DFT-r2SCAN gives VU<sub>2</sub>N<sub>4</sub> [I4/mmm, No. 139] a magnetic moment of 0.14 μB/atom.
DFT-r2SCAN gives In3GaSe4 [Cmmm] (+3% uniaxial strain along [001]) (remark: doubtful) an E<sub>strained</sub> − E<sub>unstrained</sub> of 2.965 meV atom⁻¹.
r2SCAN+rVV10 predicts that α-CaSiN<sub>2</sub> has a mass density of 3.35 g/cc and an E<sub>coh</sub> per atom of 5.65 eV atom⁻¹.
In the lab, Co (Fm-3m) shows a Curie-Weiss temperature of 1428 K (paramagnetic Curie temperature, extrapolated from above Tc). In the lab, Co (hcp, P63/mmc) shows a spin-wave stiffness of 500 meV Å² (298 K). LDA force theorem gives Co [P6<sub>3</sub>/mmc, No. 194] (transition: Curie) a paramagnetic Curie temperature θ<sub>p</sub> (force theorem) of 1420 K, a magnon bandwidth from the magnetic force theorem of 620 meV and a magnon stiffness calculated with the force theorem of 580 meV Å².
r2SCAN+rVV10 predicts that TiAg<sub>2</sub>OF<sub>4</sub> [Pnma, No. 62] has a mass density of 5.71 g/cc, an E<sub>compound</sub> − E<sub>competing</sub> phases of 4 meV atom⁻¹ and an E<sub>coh</sub> per atom of 4.60 eV atom⁻¹.
DFT-r2SCAN gives ZnBe<sub>2</sub>Ir [Fm-3m, No. 225] a degree of current spin polarization (negative when minority-spin dominated) of 0.0 %, a smallest principal value of the plasma frequency tensor of 8.17 eV, an intraband plasma frequency maximised over crystal directions of 8.17 eV, a resistivity–mean free path product of 7.6 10⁻¹⁶ Ω m², a resistivity times electron mean free path along the axis where the product is smallest of 7.6 10⁻¹⁶ Ω m² and a ρ × λ (worst-case axis) of 7.6 10⁻¹⁶ Ω m².
MEAM (force field) predicts that a (0 0 1) slab of PdCo<sub>2</sub> [Immm, No. 71] (7.9 Å thick) has an E<sub>surf</sub> of 2.11 J/m^2.
AM05 predicts that AlRu<sub>2</sub>Mo [Fm-3m, No. 225] has a formation energy from the elements of -0.28 eV atom⁻¹.
In experiments on unstrained SiC (3C, F-43m), the smallest direct gap is 6.0 eV (298 K). DFT (LDA) gives 3C-SiC [F-43m, No. 216] (under uniaxial strain of +3% in the [111] direction) a calculated direct band gap of 4.287 eV.
DFT-PBE gives D019 SnTi<sub>3</sub> an electronic density of states near the Fermi level (within about 0.2 eV) of 1.029 states/eV per atom.
DFT-HSE06 predicts that CaKCl<sub>3</sub> [R3c, No. 161] has a calculated E<sub>g</sub> of 6.82 eV.
r2SCAN+U predicts that TiCrLiO<sub>4</sub> [P4<sub>1</sub>22, No. 91] has a magnetic moment of 0.00 μB/atom.
r2SCAN+D4 gives La2O2(CO3) [Cmcm] a calculated minimum direct energy gap of 4.32 eV.
DFT-r2SCAN gives ZrInN2 [P4/nmm] (2 + 2 superlattice) a resistivity ρ at 300 K of 36.4 micro-ohm cm.
DFT (LDA) predicts that Mo<sub>2</sub>Ba<sub>3</sub>O<sub>7</sub> [I4/mmm, No. 139] (with the lattice vectors of Ba<sub>3</sub>Zr<sub>2</sub>O<sub>7</sub>) has an electronic density of states near the Fermi level (within about 0.4 eV) of 0.391 states/eV per atom.
r2SCAN+U predicts that Bi2CoMnO6 [P21/c] has an average volume per atom of 11.8 Å^3/atom.